Simulation summary

When cesium arsenate (Imm2) is calculated with AM05, the calculated band gap is 3.43 eV.